Calculations on AuSbO₄ (I4̄) with PET-MAD-S 1.6 (machine-learned potential) yield a cell volume (12 atoms) of 181.1 Å³.
With r2SCAN+D3(BJ), we obtain for Ti₂Nb₂SeS (Imma) a unit cell volume of 420.4 Å³, a number of formula units Z of 4 and a volume per atom of 17.52 Å³.
Calculations on the Pd-Au-Bi compound Pd₄Au₃Bi (I4/mmm) with r2SCAN+rVV10 yield a cell volume V of 536.0 Å³, a number of formula units Z of 4 and a volume per atom of 16.75 Å³.
Calculations on GdNi2Al (Pmma) with r2SCAN yield a volume of the unit cell (8 atoms) of 131.8 Å³.
Calculations on Mn2GaS4 (Fd-3m) with r2SCAN yield a unit cell volume of 1065 Å³ and a number of atoms in the cell of 56.
With GFN1-xTB (tight binding), we obtain for CaF2-type nickel disilicide a unit cell volume (12 atoms) of 179.6 Å³.
Calculations on the barium magnesium carbide BaMgC₄ (Cmmm) with PBEsol yield a volume of the conventional unit cell of 229.0 Å³ and a number of atoms in the cell of 12.
With HSE06, we obtain for the Sc-Ag-Ga compound ScAg₂Ga (P4/mmm) a unit cell volume of 75.51 Å³ and a number of atoms in the cell of 4.
Calculations on the cerium tantalum nitride Ce₆TaN₈ (Fm3̄m) with r2SCAN yield a conventional cell volume of 978.0 Å³ and a number of atoms in the cell of 60.
Calculations on MoCrC2S2 (P2/m) with PBEsol yield a cell volume (6 atoms) of 77.51 Å³.
Calculations on V2Tl (I4/mmm) with MS1 yield a cell volume of 97.04 Å³, a number of atoms in the cell of 6 and a volume per atom of 16.17 Å³.
Calculations on the calcium cobalt phosphide CaCo₂P₂ (P4/nmm) with SevenNet-l3i5 (machine-learned potential) yield a unit cell volume (Z = 2) of 137.7 Å³ and a volume per atom of 13.77 Å³.
With PBEsol, we obtain for the zirconium molybdenum tungsten silicide Zr₄MoW₃Si₄ (C2/m) a unit cell volume of 405.2 Å³, a number of atoms in the cell of 24 and a volume per atom of 16.88 Å³.
With r2SCAN, we obtain for the molybdenum manganese germanide MoMnGe (Pnma) a volume of the conventional unit cell of 174.7 Å³ and a number of formula units Z of 4.
With PBEsol, we obtain for the sodium iridium fluoride NaIrF₆ (R3̄m) a conventional cell volume (hexagonal axes, 24 atoms) of 330.5 Å³.
With Tersoff (force field), we obtain for GeSi3 (P-4m2) a unit-cell volume of 165.1 Å³ and a number of formula units Z of 2.